Computed values

With r²SCAN+rVV10 with HSE06 band edges, we obtain for orthorhombic Bi₂O₂S(021) on trigonal CaZn₂P₂(0001) a valence band step from CaZn₂P₂ to Bi₂O₂S of -1.26 eV and a conduction band step from CaZn₂P₂ to Bi₂O₂S of -1.42 eV. With r²SCAN+rVV10 with HSE06 band edges, we obtain for R-3 Ba2BiSbO6(10-11) on I-42d MgGeP2(100) a valence band step from MgGeP₂ to Ba₂BiSbO₆ of -0.47 eV. Calculations on I4/mmm K2HgO2(001) on P-4m2 CdZnTe2(001) [zincblende (100)] with r²SCAN+rVV10 with HSE06 band edges yield a valence band step from CdZnTe₂ to K₂HgO₂ of -0.91 eV and a conduction band step from CdZnTe₂ to K₂HgO₂ of 0.85 eV. Calculations on tetragonal ScVO₄(101) on tetragonal CuInSe₂(103) with r²SCAN+rVV10 with HSE06 band edges yield a valence band step from CuInSe₂ to ScVO₄ of -2.97 eV and a conduction band step from CuInSe₂ to ScVO₄ of 0.425 eV. With r²SCAN+rVV10 with HSE06 band edges, we obtain for rhombohedral B₆P(10-11) on cubic CoCr₂O₄(110) a valence band step from CoCr₂O₄ to B₆P of 0.445 eV and a conduction band step from CoCr₂O₄ to B₆P of -0.205 eV. With r²SCAN+rVV10 with HSE06 band edges, we obtain for rhombohedral CdCl₂(0001) on rhombohedral GeTe(11-20) a valence band step from GeTe to CdCl₂ of -4.13 eV. Calculations on Pnma SrH2(100) on Pnnm FeP2(010) with r²SCAN+rVV10 with HSE06 band edges yield a valence band step from FeP₂ to SrH₂ of -0.916 eV and a conduction band step from FeP₂ to SrH₂ of 1.68 eV. Calculations on orthorhombic AlGaN₂(100) [wurtzite (11-20)] on orthorhombic Si₂N₂O(100), lattice match 3 with r²SCAN+rVV10 with HSE06 band edges yield a valence band step from Si₂N₂O to AlGaN₂ of 0.132 eV and a conduction band step from Si₂N₂O to AlGaN₂ of -2.13 eV. With r²SCAN+rVV10 with HSE06 band edges, we obtain for cubic BP(100) on monoclinic Lu₂SiO₅(10-1), lattice match 2 a valence band step from Lu₂SiO₅ to BP of 4.56 eV and a conduction band step from Lu₂SiO₅ to BP of -0.00698 eV. With r²SCAN+rVV10 with dielectric-dependent hybrid r²SCAN band edges, we obtain for I-42d CuInSe2(110) on P-4m2 AlGaAs2(100) [zincblende (110)] (remark: not checked against measurements) a valence band step from AlGaAs₂ to CuInSe₂ of -0.02 eV and a conduction band step from AlGaAs₂ to CuInSe₂ of -1.10 eV. With r²SCAN+rVV10 with HSE06 band edges, we obtain for trigonal BaMg₂P₂(0001) on rhombohedral YOF(0001) a valence band step from YOF to BaMg₂P₂ of 4.17 eV and a conduction band step from YOF to BaMg₂P₂ of -0.73 eV. With r²SCAN+rVV10 with HSE06 band edges, we obtain for tetragonal TeO₂(100) on monoclinic Al₂Ge₂O₇(100) a valence band step from Al₂Ge₂O₇ to TeO₂ of 0.77 eV and a conduction band step from Al₂Ge₂O₇ to TeO₂ of -0.76 eV. With r²SCAN+rVV10 with HSE06 band edges, we obtain for cubic Ar(111) on hexagonal GaN(0001)A, lattice match 2 a valence band step from GaN to Ar of -4.00 eV and a conduction band step from GaN to Ar of 3.21 eV. Calculations on hexagonal Al₅C₃N(0001) on orthorhombic P(010) with r²SCAN+rVV10 with HSE06 band edges yield a valence band step from P to Al₅C₃N of -0.569 eV and a conduction band step from P to Al₅C₃N of 1.34 eV. With r²SCAN+rVV10 with HSE06 band edges, we obtain for cubic SrSe(100) on orthorhombic Ba₂PdF₆(100) a valence band step from Ba₂PdF₆ to SrSe of 2.46 eV and a conduction band step from Ba₂PdF₆ to SrSe of 1.38 eV. Calculations on orthorhombic SrBi₂Ta₂O₉(100) on monoclinic As₂Te₃(001) with r²SCAN+rVV10 with HSE06 band edges yield a valence band step from As₂Te₃ to SrBi₂Ta₂O₉ of -2.78 eV and a conduction band step from As₂Te₃ to SrBi₂Ta₂O₉ of 0.289 eV. Calculations on cubic CaSe(100) on hexagonal AlN(10-10) with r²SCAN+rVV10 with HSE06 band edges yield a valence band step from AlN to CaSe of 0.915 eV and a conduction band step from AlN to CaSe of -1.88 eV. With r²SCAN+rVV10 with HSE06 band edges, we obtain for NaCl-type NaI(110) on half-Heusler YPtSb(110), lattice match 3 a valence band step from YPtSb to NaI of -3.43 eV and a conduction band step from YPtSb to NaI of 0.399 eV. Calculations on orthorhombic perovskite YScO₃(100) on double perovskite Ca₃WO₆(010) with r²SCAN+rVV10 with HSE06 band edges yield a valence band step from Ca₃WO₆ to YScO₃ of 0.52 eV and a conduction band step from Ca₃WO₆ to YScO₃ of 2.20 eV. With r²SCAN+rVV10 with HSE06 band edges, we obtain for trigonal HfS₂(0001) on hexagonal AlN(10-10), lattice match 3 a valence band step from AlN to HfS₂ of -0.0926 eV and a conduction band step from AlN to HfS₂ of -3.89 eV. Calculations on B1 MgO(100) on hexagonal SrAgP(10-10) with r²SCAN+rVV10 with HSE06 band edges yield a valence band step from SrAgP to MgO of -3.43 eV and a conduction band step from SrAgP to MgO of 2.32 eV. With r²SCAN+rVV10 with HSE06 band edges, we obtain for monoclinic Al₂Ge₂O₇(110) on cubic CsPbBr₃(110) a valence band step from CsPbBr₃ to Al₂Ge₂O₇ of -3.80 eV and a conduction band step from CsPbBr₃ to Al₂Ge₂O₇ of 0.839 eV. Calculations on brownmillerite Ca₂Al₂O₅(010) on SiO₂(001) [P4₁2₁2] with r²SCAN+rVV10 with HSE06 band edges yield a valence band step from SiO₂ to Ca₂Al₂O₅ of 2.24 eV and a conduction band step from SiO₂ to Ca₂Al₂O₅ of -0.0260 eV. Calculations on P-3m1 MgBr2(0001) on P21/c HfO2(10-1) with r²SCAN+rVV10 with HSE06 band edges yield a valence band step from HfO₂ to MgBr₂ of -0.963 eV and a conduction band step from HfO₂ to MgBr₂ of -1.17 eV.